Calculated properties

With r2SCAN, we obtain for TaVSi (space group P4/nmm, #129) an electronic DOS at the Fermi energy of 0.50 per eV per atom.